1. rhombohedral AlBiO3: derived from a search for surface states (r²SCAN) (remark: a learned potential puts a cut that couldn't be used 0.26 J/m² lower) bulk bandgap retention at the surface with a semilocal functional 90 %
2. Ga2O6Sr3 (space group I4/mmm): derived from a search for surface states (r²SCAN) bulk bandgap retention at the surface with a semilocal functional 100 %